First-principles data

Compound; Space group; System; Method; Remark; Result
D1a Ni4Mo; -; for T = 600 K; r²SCAN; "metallic, and in good metals electrons carry most of the heat; by r2SCAN, their part is 22 W/(m K) at 300 K; the lattice part leaves out scattering by electrons, so may be too high"; "a-axis phonon thermal conductivity κ_ph 8.9 W m-1 K-1; κ_L,b 8.9 W m-1 K-1; lattice thermal conductivity along the c axis 10 W m-1 K-1"
InSbTe2; R3m; for T = 300 K; r²SCAN+rVV10; -; "phonon thermal conductivity (κ_ph) 0.64 W m-1 K-1; lattice thermal conductivity without isotope scattering 0.64 W m-1 K-1; κ_lat (grain size 100 nm) 0.57 W m-1 K-1; lattice thermal diffusivity (D_lat) 0.51 mm²/s; C_V per unit volume 1.25 MJ/(m³ K); heat-capacity-weighted anharmonic linewidth-to-frequency ratio in percent 4.7"
HfS2; Fd-3m; for T = 600 K; r²SCAN; -; "phonon thermal conductivity (κ_ph) 2.4 W m-1 K-1; lattice thermal conductivity without isotope scattering 2.4 W m-1 K-1; κ_lat (grain size 100 nm) 1.6 W m-1 K-1; lattice thermal diffusivity (D_lat) 1.4 mm²/s; C_V per unit volume 1.74 MJ/(m³ K); heat-capacity-weighted anharmonic linewidth-to-frequency ratio in percent 5.9"
WCa2N3; P-1; for T = 600 K; r²SCAN; -; "a-axis phonon thermal conductivity κ_ph 1.5 W m-1 K-1; κ_L,b 1.9 W m-1 K-1; lattice thermal conductivity along the c axis 1.7 W m-1 K-1"
Ta2O5; Pmmn; for T = 600 K; r²SCAN; -; "phonon thermal conductivity (κ_ph) 5.4 W m-1 K-1; lattice thermal conductivity without isotope scattering 5.4 W m-1 K-1; κ_lat (grain size 100 nm) 4.9 W m-1 K-1; lattice thermal diffusivity (D_lat) 2.0 mm²/s; C_V per unit volume 2.75 MJ/(m³ K); heat-capacity-weighted anharmonic linewidth-to-frequency ratio in percent 6.3"
CaSi2B2O8; Pnma; at 300 K; r²SCAN; -; "phonon thermal conductivity (κ_ph) 7.0 W m-1 K-1; lattice thermal conductivity without isotope scattering 7.1 W m-1 K-1; κ_lat (grain size 100 nm) 4.7 W m-1 K-1; lattice thermal diffusivity (D_lat) 3.1 mm²/s; C_V per unit volume 2.24 MJ/(m³ K); heat-capacity-weighted anharmonic linewidth-to-frequency ratio in percent 1.1"
clinopyroxene ZnSiO3; -; for T = 300 K; r²SCAN; -; "a-axis phonon thermal conductivity κ_ph 2.2 W m-1 K-1; κ_L,b 2.1 W m-1 K-1; lattice thermal conductivity along the c axis 4.9 W m-1 K-1"
Y2BaSe4; Pnma; for T = 300 K; r²SCAN+rVV10; -; "a-axis phonon thermal conductivity κ_ph 1.8 W m-1 K-1; κ_L,b 4.1 W m-1 K-1; lattice thermal conductivity along the c axis 1.9 W m-1 K-1"
FeAsTe; P21/c; for T = 600 K; r²SCAN; -; "phonon thermal conductivity (κ_ph) 8.5 W m-1 K-1; lattice thermal conductivity without isotope scattering 8.7 W m-1 K-1; κ_lat (grain size 100 nm) 5.6 W m-1 K-1; lattice thermal diffusivity (D_lat) 3.8 mm²/s; C_V per unit volume 2.26 MJ/(m³ K); heat-capacity-weighted anharmonic linewidth-to-frequency ratio in percent 0.81"
CrGdTeO6; P-31c; for T = 600 K; r²SCAN+U; -; "a-axis phonon thermal conductivity κ_ph 5.4 W m-1 K-1; κ_L,b 5.4 W m-1 K-1; lattice thermal conductivity along the c axis 4.3 W m-1 K-1"
CaMg2MnS4; I4/mmm; at 300 K; r²SCAN; -; "a-axis phonon thermal conductivity κ_ph 3.4 W m-1 K-1; κ_L,b 3.4 W m-1 K-1; lattice thermal conductivity along the c axis 2.8 W m-1 K-1"
ScRbO2; R-3m; for T = 600 K; r²SCAN; -; "phonon thermal conductivity (κ_ph) 4.0 W m-1 K-1; lattice thermal conductivity without isotope scattering 4.0 W m-1 K-1; κ_lat (grain size 100 nm) 3.3 W m-1 K-1; lattice thermal diffusivity (D_lat) 1.5 mm²/s; C_V per unit volume 2.70 MJ/(m³ K); heat-capacity-weighted anharmonic linewidth-to-frequency ratio in percent 6.0"